formula	symmetry	case	theory	result
Ir1 Zn1 Zr2	P2$_1$/m	-	DFT-r2SCAN	elastic shear modulus 54 GPa; Young's modulus E 143 GPa
Ge2 Li4 N6 Sr3	C2/m	-	DFT-r2SCAN	stiffness matrix element C$_{46}$ -6.3 GPa
Au1 In1	P6$_3$/mmc	-	DFT-r2SCAN	Im ε$_{inter}$ at ħω = 0.5 eV 42; Im ε$_{inter}$ at ħω = 0.75 eV 43; Im ε$_{inter}$ at ħω = 1 eV 27; Im ε$_{inter}$ at ħω = 1.25 eV 19; Im ε$_{inter}$ at ħω = 1.5 eV 22; Im ε$_{inter}$ at ħω = 2 eV 18
double perovskite La$_2$MgHfO$_6$	-	-	DFT-r2SCAN	bulk modulus B 151 GPa
As3 Ba2 Pt7 Sc1	I$\bar{4}$m2	-	DFT-r2SCAN	elastic shear modulus 39.7 GPa; Young's modulus E 108 GPa; transverse contraction ratio 0.35; calculated density 12.3 g/cc; bulk modulus (K) 122 GPa; universal elastic anisotropy index 2.1
CsKSb2SSe3	P1	-	PET-OMAD-S (machine-learned potential)	volume per atom 35.6 Å3/atom
Cr2 Nb1 O8 V1	P2/m	in the Ti$_2$NbVO$_8$ lattice	DFT-HSE06	calculated energy gap 0.00 eV
Hf2 Hg1 N1	P6$_3$/mmc	-	OFR2	density of states N(E) averaged over approximately E$_F$ ± 0.4 eV 0.340 states/eV per atom